1. CsRbSn4 in F-43m: r2SCAN meta-GGA solar absorptance of a flat surface 18 %, plasmonic FOM (−Re ε/Im ε) at 555 nm 2.15, reflectance at 555 nm 78 %, T_vis (daylight, 10 nm thick film) 51 %, polarization-dependent reflectance difference (555 nm) 0 points, plasma frequency anisotropy ωp,mid/ωp,max along the principal axes 1